Calculated properties

Mo2CuGa intermetallic (No. 47) by DFT (r2SCAN) => density 9.426 g/cm³, mean distance to the nearest neighbour 2.607 Å, lattice constant a 2.659 Å, lattice constant b 4.123 Å, lattice constant c 5.226 Å, mean distance from the Mo site to its 12 nearest neighbours 2.731 Å